Calculated properties

Ca2CoRhO6 (010) [P-1], a half layer of Co termination above O by r2SCAN → work function φ 4.31 eV